Computed values

| Crystal | Symmetry | Theory | m_e* (12° from [1−10]) [m_e] | m_e* (17° from [110]) [m_e] | Effective mass of electrons at an angle of 14° to the normal of the ab plane [m_e] |
|---|---|---|---|---|---|
| CsP15 | P-1 | r²SCAN+rVV10 | 0.68 | 1.6 | 2.2 |